Computed values

Q: What does PET-OMat-S (machine-learned potential) give for Pb2MgSn2S5 in R-3m (in the Pb2CdSn2S5 lattice)?
A: The lowest optical phonon at the zone centre (negative if imaginary) is 17.18 cm⁻¹.

Q: What does DFT (PBEsol) give for ScRuGa5 in P4/mmm?
A: The lowest optical phonon at the zone centre (negative if imaginary) is 92.61 cm⁻¹.